DFT results

When O2PbV in No. 166 (+3% axial strain along [1-100] at fixed cross-section) is calculated with r2SCAN, the electronic DOS in a window of about ±0.2 eV centered on the Fermi energy is 0.442 states/eV per atom, the ⟨vF⟩ is 3.575 10⁵ m/s, the spin polarization P close to the Fermi level is 83.26 %, the maximum atom-resolved spin moment is 1.611 μB and the σ (uniaxial, tension positive) is 1.683 GPa.
We ran r2SCAN+rVV10 on Cl3FIn4 in No. 31 and found that its theoretical lowest direct bandgap is 1.63 eV.
When cubic GaN (+1.6% axial strain along [110] at fixed cross-section) is calculated with GFN1-xTB (tight binding), the E_strained − E_unstrained is 1.817 meV atom⁻¹ and the σ (uniaxial, tension positive) is 2.747 GPa.
When cotunnite HfO2 in No. 62 (T/K = 300) is calculated with r2SCAN, the a-axis lattice thermal conductivity of a single 100 nm grain is 6.2 W/(m·K), the b-axis lattice thermal conductivity of a single 100 nm grain is 7.3 W/(m·K) and the lattice thermal conductivity along the c axis within a single 100 nm grain is 4.9 W/(m·K).
When TaMo5 in Cmmm is calculated with r2SCAN, the maximum ρλ over the transport axes is 8.72 ×10⁻¹⁶ Ω m².
When the 193Ir Mössbauer spectrum of HfNb4Ir5 in P4/mmm is calculated with r2SCAN, the mean isomer shift δ with respect to metallic iridium is 1.09 mm/s.
When K3NpO4(OH)2·2H2O in No. 14 is calculated with r2SCAN, the dimensionless Fröhlich hole–phonon coupling constant is 9.00 and the average ħω_LO is 45 meV.
When RbAgAlF6 in C2 is calculated with PBEsol (remark: doubtful: the average over energy may be far from the value at the Fermi level itself, and can even change the other way), the electronic DOS in a window of about ±0.2 eV centered on the Fermi energy is 0.689 states/eV per atom.
When Ga6InP7 in No. 160 (-2% equibiaxial strain in (0001)) is calculated with HSE06, the theoretical minimum direct energy gap is 2.145 eV, the E_strained − E_unstrained is 10.54 meV atom⁻¹ and the mean in-plane stress (negative in compression) is -4.119 GPa.
We ran r2SCAN shifted to the HSE06 gap on MoO6Sc2 in No. 136 and found that its threshold energy for direct absorption of 1 per micrometer is 3.49 eV, its theoretical absorption onset energy minus bandgap is 0.40 eV, its threshold energy for direct absorption of 10 per micrometer is 3.66 eV, its direct contribution to the absorption coefficient at 589 nm is 0.00 per μm and its ideal solar cell efficiency for a 0.5 μm thick absorber with direct absorption only is 1.6 %.
When hexagonal Mg2Ni in P6222 is calculated with r2SCAN, the K0 is 71 GPa.
We ran r2SCAN on Ge6La2Sr in No. 191 and found that its elastic constant C11 is 76.0 GPa, its elastic constant C12 is 75.5 GPa, its elastic constant C13 is 34.3 GPa, its elastic constant C33 is 94.1 GPa and its elastic constant C44 is 35.9 GPa.
We ran r2SCAN+rVV10 on GaPSe4 in No. 20 and found that its ⟨q_Bader⟩(Ga) is 1.05 e, its ⟨q_Bader⟩(P) is 0.52 e and its ⟨q_Bader⟩(Se) is -0.39 e.
When CrTi2 in No. 63 is calculated with r2SCAN, the length of lattice vector a is 3.068 Å, the cell length b is 12.82 Å, the cell length c is 4.593 Å, the theoretical density is 5.430 g/cm^3, the average distance from each atom to its closest neighbor is 2.455 Å and the minimum first-shell coordination distance d_min of Ti is 2.450 Å.
When the (001) surface of Hf3AlN in Cmcm (ending in Hf over N) is calculated with r2SCAN, the work function is 3.60 eV.
We ran r2SCAN+U on CaFeMn2O10Sr3 in No. 107 and found that its plasma frequency is 1.41 eV, its Fermi velocity vF (rms) is 2.55 ×10⁵ m/s, its resistivity–mean free path product (ρλ) is 82.2 ×10⁻¹⁶ Ω m², its minimum plasma energy ħω_p is 0.42 eV, its largest intraband plasma frequency is 1.70 eV and its resistivity × MFP along the best axis is 57.6 ×10⁻¹⁶ Ω m².
When Zn2FeTeO6 in P1 is calculated with r2SCAN+U, the elastic constant C44 is 43.3 GPa, the elastic constant C55 is 39.2 GPa, the elastic constant C66 is 67.0 GPa, the elastic constant C14 is -4.2 GPa, the elastic constant C15 is 15.1 GPa and the elastic constant C16 is -5.2 GPa.
When In2B2N3P in Imm2 is calculated with PET-OMat-S (machine-learned potential), the lowest optical phonon frequency at Γ (imaginary shown as negative) is -367.1 cm^-1.
When Ti3TlC in Pm-3m is calculated with r2SCAN, the max. atomic-sphere spin moment ms is 0.27 μB.
When BPSi2 in No. 122 is calculated with vdW-DF3-opt2 (remark: doubtful: it includes the strain energy of another functional's geometry), the E_f is -0.18 eV/atom.
When CuSbTe3 in Cmc21 is calculated with MACE-MPA-0 (machine-learned potential), the shear modulus (VRH average) is 10.65 GPa, the VRH Young's modulus is 29.14 GPa, the νH is 0.368, the longitudinal sound velocity vl (polycrystalline) is 2.936 km/s, the polycrystalline shear wave velocity is 1.341 km/s and the Debye temperature from elastic wave velocities is 142.0 K.
When AuGa2LaPt in No. 129 is calculated with r2SCAN, the superconducting gap parameter Δ is 0.32 meV, the relative variation of the superconducting energy gap Δ is 22 %, the London length λL is 56 nm, the coherence length is 220 nm, the phonon-enhanced Sommerfeld coefficient is 10 mJ/(K² mol of formula units) and the total DOS at the Fermi level (both spins) is 0.51 per eV per atom.
We ran HSE06 on K3O8PbRh3 in No. 166 and found that its theoretical energy gap is 2.55 eV.
We ran r2SCAN+rVV10 on Hg2MgSSe2 in No. 36 and found that its K0 is 55 GPa.